At the r²SCAN+rVV10 level, CsRb₂PdCl₅ [P4/mbm] shows a mean Bader basin volume V_Bader of Cs of 39.6 Å3, a mean Bader basin volume V_Bader of Rb of 26.0 Å3, a mean Bader basin volume V_Bader of Pd of 23.1 Å3 and a mean Bader basin volume V_Bader of Cl of 32.3 Å3.
According to r²SCAN+rVV10, InSnTe₂ [R3̄m] has a mean Bader basin volume V_Bader of In of 23.4 Å3, a mean Bader basin volume V_Bader of Sn of 25.4 Å3 and a mean Bader basin volume V_Bader of Te of 36.9 Å3.
According to r²SCAN+rVV10, ordered MgTe₀.₅Se₀.₅ [R3m] has a mean Bader basin volume V_Bader of Mg of 7.2 Å3, a mean Bader basin volume V_Bader of Te of 55.5 Å3 and a mean Bader basin volume V_Bader of Se of 48.4 Å3.
According to r2SCAN, Cr₅Ir₆Ga [Immm] has a mean Bader basin volume V_Bader of Cr of 9.4 Å3, a mean Bader basin volume V_Bader of Ir of 17.8 Å3 and a mean Bader basin volume V_Bader of Ga of 10.2 Å3.
At the r2SCAN level, Sr₂Ni₃Sn₂ [Pmma] shows a mean Bader basin volume V_Bader of Sr of 21.0 Å3, a mean Bader basin volume V_Bader of Ni of 17.5 Å3 and a mean Bader basin volume V_Bader of Sn of 31.8 Å3.
According to r2SCAN, Hf₃Pd₅ [P4/mmm] has a mean Bader basin volume V_Bader of Hf of 13.2 Å3 and a mean Bader basin volume V_Bader of Pd of 19.5 Å3.
At the r2SCAN level, Ca₃CuGe₃ [C2/m] shows a mean Bader basin volume V_Bader of Ca of 14.6 Å3, a mean Bader basin volume V_Bader of Cu of 19.0 Å3 and a mean Bader basin volume V_Bader of Ge of 30.9 Å3.
According to r2SCAN, Y2ZrSe5 [Pnma] has a mean Bader basin volume V_Bader of Y of 15.3 Å3, a mean Bader basin volume V_Bader of Zr of 13.4 Å3 and a mean Bader basin volume V_Bader of Se of 28.8 Å3.